First-principles data

Ta₄BS₅ in C2/m, #12; DFT-r2SCAN; ħω_p: 2.47 eV; vF,rms: 4.42 ×10⁵ m/s; product of resistivity and mean free path: 41.4 ×10⁻¹⁶ Ω m²; ωp,min: 0.78 eV; maximum plasma frequency: 3.93 eV; product of bulk resistivity and mean free path (ρ0λ) along the optimal axis: 18.7 ×10⁻¹⁶ Ω m²
RhPdSn in Pnma, #62; DFT-r2SCAN; ħω_p: 4.13 eV; vF,rms: 4.21 ×10⁵ m/s; product of resistivity and mean free path: 13.8 ×10⁻¹⁶ Ω m²; ωp,min: 3.69 eV; maximum plasma frequency: 4.77 eV; product of bulk resistivity and mean free path (ρ0λ) along the optimal axis: 11.7 ×10⁻¹⁶ Ω m²
La₂Ni₂Zn in P4/mbm, #127; DFT-r2SCAN; ħω_p: 3.58 eV; vF,rms: 4.08 ×10⁵ m/s; product of resistivity and mean free path: 16.5 ×10⁻¹⁶ Ω m²; ωp,min: 3.36 eV; maximum plasma frequency: 3.99 eV; product of bulk resistivity and mean free path (ρ0λ) along the optimal axis: 12.8 ×10⁻¹⁶ Ω m²
La2Pd5Si2 in P4/mmm; DFT-r2SCAN; ħω_p: 3.66 eV; vF,rms: 4.64 ×10⁵ m/s; product of resistivity and mean free path: 18.4 ×10⁻¹⁶ Ω m²; ωp,min: 3.26 eV; maximum plasma frequency: 3.84 eV; product of bulk resistivity and mean free path (ρ0λ) along the optimal axis: 17.1 ×10⁻¹⁶ Ω m²
RuRhPt2 in I-4m2; DFT-r2SCAN; ħω_p: 6.85 eV; vF,rms: 4.99 ×10⁵ m/s; product of resistivity and mean free path: 5.68 ×10⁻¹⁶ Ω m²; ωp,min: 5.25 eV; maximum plasma frequency: 7.53 eV; product of bulk resistivity and mean free path (ρ0λ) along the optimal axis: 4.91 ×10⁻¹⁶ Ω m²
CrPd₆Cu in P4/mmm, #123; DFT-r2SCAN; ħω_p: 3.71 eV; vF,rms: 2.56 ×10⁵ m/s; product of resistivity and mean free path: 10.8 ×10⁻¹⁶ Ω m²; ωp,min: 3.27 eV; maximum plasma frequency: 3.91 eV; product of bulk resistivity and mean free path (ρ0λ) along the optimal axis: 10.2 ×10⁻¹⁶ Ω m²
Mg3RuPd2In3 in P-62m; DFT-r2SCAN; ħω_p: 3.90 eV; vF,rms: 5.67 ×10⁵ m/s; product of resistivity and mean free path: 19.2 ×10⁻¹⁶ Ω m²; ωp,min: 3.83 eV; maximum plasma frequency: 4.02 eV; product of bulk resistivity and mean free path (ρ0λ) along the optimal axis: 17.6 ×10⁻¹⁶ Ω m²
YCu₂AgP₂ in P-3m1, #164; DFT-r2SCAN; ħω_p: 2.44 eV; vF,rms: 6.76 ×10⁵ m/s; product of resistivity and mean free path: 57.2 ×10⁻¹⁶ Ω m²; ωp,min: 2.23 eV; maximum plasma frequency: 2.53 eV; product of bulk resistivity and mean free path (ρ0λ) along the optimal axis: 51.1 ×10⁻¹⁶ Ω m²